Calculated properties

cubic SnBaO3 (space group Pm-3m, No. 221), oxygen 1s core state by DFT-HSE06 => binding energy relative to the valence band maximum 526.37 eV
Zr3Ga3Al2 (space group Pmmm) by DFT-r2SCAN => unit-cell parameter a 4.020 Å, unit cell dimension b 4.204 Å, c 8.587 Å, theoretical density 6.142 g/cm3, average nearest-neighbor distance 2.842 Å, shortest bond length from Ga to its first coordination sphere 2.781 Å
RuSbI(100) (space group P213, No. 198) by r²SCAN+rVV10 => surface ionization potential 4.70 eV
TbPt2Sn (space group P63/mmc) by DFT-r2SCAN (remark: 4f moments left out) => magnetization M 0.00 Bohr magnetons per atom
Bi2PdRhSr (space group P21/m, No. 11) by r²SCAN+rVV10 => plasma energy ħω_p 3.97 eV, vF,rms 5.44 ×10⁵ m/s, ρ·λ 18.3 ×10⁻¹⁶ Ω m², ħω_p,min 1.64 eV, maximum plasma energy ħω_p 4.87 eV, best-axis ρλ 11.7 ×10⁻¹⁶ Ω m²
Zn4RhNi3 (space group Pmmm, No. 47) by DFT-r2SCAN => hyperbolic window width 0.00 eV, absorptive part ε2 of the interband dielectric function averaged from 800 to 2500 nm 30
NiAg6F8 (space group R-3, No. 148) by r²SCAN+U => Pugh's ratio B/G 4.91, vl 3.78 km/s, transverse sound velocity 1.51 km/s, mean sound speed 1.71 km/s, Debye temperature (ΘD) 214 K, minimum lattice thermal conductivity 0.67 W/(m·K)
C12H36Cl3CrO6S6 (space group R-3, No. 148) by r²SCAN+rVV10 => electric field gradient Vzz at Cr -0.51 ×10²¹ V/m², electric field gradient asymmetry η at the chromium nucleus 0.00, magnitude of e²qQ/h at the Cr site 1.86 MHz, highest nuclear quadrupole resonance frequency of chromium 0.928 MHz, electric field gradient Vzz at O 16.6 ×10²¹ V/m², electric field gradient asymmetry η at the oxygen nucleus 0.22
GaBiCa2O6 (space group P21/c, No. 14) by DFT-HSE06 => calculated smallest valence-to-conduction band separation at the same k-point 2.80 eV, bandgap calculated with spin–orbit coupling (SOC) 2.77 eV, calculated smallest direct gap including spin–orbit coupling (SOC) 2.81 eV
ThCaK2S4 (space group P2/m, No. 10) by r²SCAN+rVV10 => mean atomic volume 27.1 Å³ per atom
Cu3Pt9B5 (space group P-62m, No. 189) by DFT-r2SCAN (remark: metallic, and in good metals electrons carry most of the heat) => Pugh's ratio B/G 5.68, vl 4.39 km/s, transverse sound velocity 1.66 km/s, mean sound speed 1.88 km/s, Debye temperature (ΘD) 242 K, minimum lattice thermal conductivity 0.80 W/(m·K)
ZnCo3Mg2 (space group R-3m, No. 166) by r²SCAN+SOC => μ_orb of Co (spins ∥ c) 0.083 Bohr magnetons, cobalt orbital moment m_orb for S ∥ a 0.062 Bohr magnetons
PuOF(101) (space group P4/nmm, No. 129), outermost layer OF, subsurface Pu, from the bulk band edges by DFT-r2SCAN => surface electron affinity (EA) 2.38 eV
MgBa2H2O2 (space group I4/mmm, No. 139), wavelength: 248, thickness: 2000, diameter: 50, bias: 3, gap: HSE06, bands: semilocal by a photodiode's simulation (drift-diffusion, with HSE06's gap and AMSET on r²SCAN's bands) => PD bandwidth 6.64 GHz, QE at 248 nm 100 %, bandwidth-efficiency product 6.64 GHz, saturation current density J_sat 516.8 A/cm²
Yb2Mn12P7 (space group P-6) by DFT-r2SCAN => G 73.5 GPa, modulus of elasticity 169 GPa, Poisson's ratio σ 0.15, theoretical density 6.84 g/cm3, B 80.6 GPa, A^U 0.05
Sc5Ga2Te2 (space group Cmce) by DFT-r2SCAN => electric field gradient Vzz at Ga 4.72 ×10²¹ V/m², electric field gradient asymmetry η at the gallium nucleus 0.07, magnitude of e²qQ/h at the Ga site 19.5 MHz, highest nuclear quadrupole resonance frequency of gallium 9.77 MHz, electric field gradient Vzz at Te -3.63 ×10²¹ V/m², electric field gradient asymmetry η at the tellurium nucleus 0.45
NbTa2O7F (space group Cmmm, No. 65) by DFT-r2SCAN => average volume of tantalum atoms by Bader partitioning 8.7 Å3, average volume of niobium atoms by Bader partitioning 8.9 Å3, average volume of oxygen atoms by Bader partitioning 13.3 Å3, average volume of fluorine atoms by Bader partitioning 12.9 Å3
BaLa2In2Se7 (space group Pbam) by r²SCAN+rVV10 => calculated smallest valence-to-conduction band separation at the same k-point 1.17 eV
MnVYSi2 (space group I-4m2, No. 119) by DFT-r2SCAN => unscreened Drude plasma energy 2.26 eV, smallest principal value of unscreened ħω_p 2.20 eV, lowest plasmon frequency 16.90 eV, total solar absorptance of an opaque surface 50 %, visible transmittance T_vis at a film thickness of 10 nm 22 %, hyperbolic window width 0.00 eV
CuPt2Nb (space group P4/mmm, No. 123) by DFT-HSE06 => mean atomic volume 14.9 Å³ per atom
P-3m1 BaMg2Bi2(0001) deposited on P-3m1 Ba5Nb4O15(0001) by r²SCAN+rVV10 => work of separation per unit area 0.79 J/m2, shortest nearest-neighbour distance across the interface 1.98 Å
ZnCdK2As2 (space group Ibam, No. 72) by r²SCAN+rVV10 shifted to the HSE06 gap => refractive index along the a axis at 589 nm 3.43, refractive index n along [010] at λ = 589 nm 3.23, c-axis refractive index at 589 nm 3.41
LiMgPdSn-type AlCoFeTi by DFT-r2SCAN => lattice thermal conductivity along the a axis at 300 K from the Boltzmann transport equation with r2SCAN 71.99 W/(m·K), b-axis lattice thermal conductivity at 300 K from the Boltzmann transport equation with r2SCAN 71.99 W/(m·K), lattice thermal conductivity along [001] at 300 K obtained by solving the BTE with r2SCAN force constants 71.99 W/(m·K), cutoff MFP giving half of the total lattice thermal conductivity at 300 K by the BTE with the r2SCAN meta-GGA 61.1 nm, lattice contribution to the thermal conductivity at 300 K (directional average, single isotope per element, r2SCAN + BTE) 83.25 W/(m·K), r2SCAN BTE 4ph share of heat-carrying phonon scattering at T = 300 K 6.0 %
pyrochlore Ti2Sm2O7 by r²SCAN shifted to the HSE06 gap (remark: 4f levels left out) => long-wavelength index of refraction 2.20, electronic contribution to the dielectric constant 4.85, refractive index at 589 nm 2.27, Abbe number 24, direct absorption onset at α = 1 μm⁻¹ 4.50 eV, calculated absorption edge offset above Eg 0.02 eV